DFT results

Task: estimate the PBEsol result for cubic perovskite CsHgF<sub>3</sub> (Pm-3m).
Answer: unit cell volume (Z = 1) 96.01 Å³ and volume per atom 19.20 Å³

Task: estimate the r2SCAN result for Rb<sub>2</sub>LiBrF<sub>6</sub> (Pmmn).
Answer: unit cell volume (Z = 2) 330.0 Å³

Q: What does PBEsol give for Hg<sub>2</sub>Zn<sub>3</sub>S<sub>3</sub>Te<sub>2</sub> (R3m)?
A: The unit cell volume (hexagonal axes) is 751.8 Å³ and the number of formula units Z is 3.

Task: estimate the PBE result for WMoC (tungsten molybdenum carbide) (I-4m2).
Answer: unit cell volume (12 atoms) 149.3 Å³ and volume per atom 12.44 Å³

Task: estimate the r²SCAN+rVV10 result for CuMgAlTe<sub>3</sub> (copper magnesium aluminum telluride) (P3m1).
Answer: unit cell volume 162.7 Å³, number of atoms in the cell 6 and volume per atom 27.12 Å³

Q: What does r2SCAN give for Y<sub>3</sub>CoAu intermetallic (C2/m)?
A: The unit cell volume is 484.2 Å³, the number of formula units Z is 4 and the volume per atom is 24.21 Å³.

Task: estimate the PET-MAD-S 1.6 (machine-learned potential) result for Sc4Ru8Ga2AlIn (I4/mmm).
Answer: unit cell volume 486.0 Å³ and number of atoms in the cell 32

Q: What does PBEsol give for MgZnGa (I-4m2)?
A: The unit cell volume (6 atoms) is 124.4 Å³.

Q: What does PET-OMat-S (machine-learned potential) give for Cd<sub>2</sub>GaTaBi<sub>4</sub> intermetallic (Pmm2)?
A: The unit cell volume (8 atoms) is 294.2 Å³ and the volume per atom is 36.77 Å³.

Task: estimate the rev-vdW-DF2 result for Bi<sub>5</sub>SbS<sub>4</sub>Te<sub>5</sub> (P3m1).
Answer: unit cell volume 454.3 Å³ and number of formula units Z 1

Task: estimate the r²SCAN+rVV10 result for Gd<sub>2</sub>Y<sub>3</sub>P<sub>4</sub> (gadolinium yttrium phosphide) (P-3m1).
Answer: unit cell volume (18 atoms) 439.4 Å³

Task: estimate the PBEsol result for Zr3Nb5Si8 (Pm).
Answer: unit cell volume (16 atoms) 254.2 Å³